PBE+U gives tetragonal VFe$_8$Zn$_3$O$_{16}$ (P-4m2) (remark: another spin order may be lower) a net magnetic moment of 36.99 μB per formula unit. HSE06 gives cubic MoTlF$_6$ (Fm-3m) (remark: another spin order may be lower) a net magnetic moment of 1.00 μB per formula unit. r²SCAN predicts that orthorhombic TaCo$_6$Ti$_5$ (Cmmm) (remark: doubtful) has a net magnetic moment of 6.41 μB per formula unit. r2SCAN+rVV10 predicts that trigonal Zr$_2$CCl$_2$ (P-3m1) has a net magnetic moment of 0.00 μB per formula unit. r2SCAN+rVV10 predicts that LaMn2SnBi5 (P4/nmm) has a net magnetic moment of 0.00 μB per formula unit. r²SCAN gives cubic LaFeF$_6$ (Fm-3m) (remark: other calculations of this phase find no net moment) a net magnetic moment of 5.00 μB per formula unit. r²SCAN gives orthorhombic TiVMn (Imma) a net magnetic moment of 0.27 μB per formula unit. HSE06 gives Mn3CdTe4 (P-43m) (remark: not the ground state) a net magnetic moment of 15.00 μB per formula unit. HSE06 gives monoclinic Zr$_3$Cr$_2$N$_5$ (C2/m) (remark: another spin order may be lower) a net magnetic moment of 4.11 μB per formula unit. PBEsol gives orthorhombic indium monobismuthide (InBi) (Pnnm) a net magnetic moment of 0.00 μB per formula unit. r²SCAN predicts that trigonal MnNi$_2$Pt$_3$ (P-3m1) (remark: the magnetic order is undecided) has a net magnetic moment of 0.00 μB per formula unit. r²SCAN predicts that cubic Cs$_2$SrNpO$_6$ (Fm-3m) has a net magnetic moment of 1.0 μB per formula unit. r²SCAN gives triclinic CaZnSi$_3$O$_8$ (P-1) a net magnetic moment of 0.00 μB per formula unit. B1WC gives tetragonal MnZnTe$_2$ (P-4m2) a net magnetic moment of 0.00 μB per formula unit. r²SCAN gives monoclinic Sr$_2$Pd$_9$Sb$_3$ (C2/c) a net magnetic moment of 0.00 μB per formula unit. r²SCAN gives orthorhombic MgVO(AsO$_4$) (P2$_1$2$_1$2$_1$) a net magnetic moment of 0.00 μB per formula unit. r²SCAN predicts that orthorhombic HfNb$_3$B$_4$ (Pmm2) has a net magnetic moment of 0.00 μB per formula unit. r2SCAN+rVV10 predicts that ZnGaSnSb3 (Cc) has a net magnetic moment of 0.00 μB per formula unit. r2SCAN+rVV10 gives tetragonal CsLiPt$_8$Cd$_2$In$_{13}$ (P-4m2) a net magnetic moment of 0.00 μB per formula unit. HSE06 gives trigonal FeCoNi$_2$ (P-3m1) (remark: doubtful: the run may have ended in a false, metastable or unconverged electronic or spin state; another spin order may be lower) a net magnetic moment of 6.54 μB per formula unit. PBEsol gives tetragonal TbIr2Si2 (P4/nmm, tetragonal) (remark: other calculations of this phase find no net moment) a net magnetic moment of 6.03 μB per formula unit. r2SCAN+rVV10 gives KBiTc2O6 (Pmn21) a net magnetic moment of 0.00 μB per formula unit. r²SCAN predicts that orthorhombic Cs$_2$CuNbTe$_4$ (Fddd) has a net magnetic moment of 0.00 μB per formula unit. r²SCAN predicts that LiTi4O5 (I4/m) has a net magnetic moment of 0.00 μB per formula unit.